1. Sc5Pb3 (space group P63/mcm): PET-OMat-S (machine-learned potential) unit-cell volume (16 atoms) 393.9 Å³
2. LiMo3Se6 (space group #164): PBE+D3(BJ) conventional cell volume 183.4 Å³, number of atoms in the cell 10
3. Ti2PdAu (space group #25): PBE conventional cell volume (Z = 1) 65.29 Å³, volume per atom 16.32 Å³
4. Tl5Pb (space group Cmmm): r²SCAN unit cell volume (12 atoms) 362.0 Å³, volume per atom 30.17 Å³